Computed values

BiSe3 (R3m, #160) was studied in GFN1-xTB (tight binding), where its volume of the conventional unit cell (hexagonal axes, 12 atoms) equals 268.2 Å³ and its volume per atom equals 22.35 Å³.
V5W4S (Cmcm, #63) was studied in DFT-r2SCAN, where its cell volume equals 569.6 Å³ and its number of atoms in the cell equals 40.